DFT results

monoclinic Sm2MnInO6 in P21/c, No. 14
functional: r²SCAN+U
volume of the conventional unit cell: 254.0 Å³
number of atoms in the cell: 20

rhombohedral Sb2Se3 in R-3m, No. 166
functional: PET-OMat-S+D3(BJ) (machine-learned potential)
volume of the conventional unit cell (hexagonal axes, Z = 3): 397.0 Å³

tetragonal VRu8 in I4/mmm, No. 139
functional: r²SCAN+D3(BJ)
volume of the conventional unit cell (Z = 2): 241.0 Å³

MoSiC2 in P63mc
functional: PET-MAD-S 1.6 (machine-learned potential)
volume of the conventional unit cell: 92.32 Å³
number of formula units Z: 2

monoclinic Cu2ZnIn2Se5 in Cm, No. 8
functional: MACE-MPA-0+D3(BJ) (machine-learned potential)
volume of the conventional unit cell: 481.1 Å³
number of atoms in the cell: 20
volume per atom: 24.06 Å³

hexagonal Ta4ZnAlN2 in P-6m2, No. 187
functional: r2SCAN meta-GGA
volume of the conventional unit cell (Z = 1): 109.7 Å³
volume per atom: 13.72 Å³

cubic La4O in Pm-3m, No. 221
functional: optB88-vdW
volume of the conventional unit cell (5 atoms): 139.3 Å³

Ce2(CN2)3 in C2/m
functional: r²SCAN+rVV10
volume of the conventional unit cell: 315.5 Å³
number of atoms in the cell: 22

PrNiSb2 in P4/nmm
functional: r2SCAN meta-GGA
volume of the conventional unit cell (8 atoms): 191.8 Å³

tetragonal Co3FePdNi3 in P4mm, No. 99
functional: MACE-MPA-0 (machine-learned potential)
volume of the conventional unit cell (Z = 1): 93.82 Å³

orthorhombic ordered Sn0.5Si0.5O2 in Cmmm, No. 65
functional: PET-OMat-S (machine-learned potential)
volume of the conventional unit cell (12 atoms): 122.6 Å³

orthorhombic SnBrI in Pnma, No. 62
functional: rVV10
volume of the conventional unit cell: 416.1 Å³
number of formula units Z: 4

B2 RuGa in Pm-3m
functional: PET-OMat (a learned potential that was trained on PBE), at its own relaxed structure and not DFT's
volume of the conventional unit cell: 27.84 Å³
number of formula units Z: 1
volume per atom: 13.92 Å³

trigonal Zr3Tc2Al in P-3m1, No. 164
functional: r2SCAN meta-GGA
volume of the conventional unit cell (6 atoms): 109.0 Å³

tetragonal ZnInGaTe4 in I-4, No. 82
functional: r²SCAN+rVV10
volume of the conventional unit cell (14 atoms): 442.7 Å³

BaMg2OsH8 in P42/mmc
functional: r2SCAN meta-GGA
volume of the conventional unit cell (Z = 2): 266.4 Å³
volume per atom: 11.10 Å³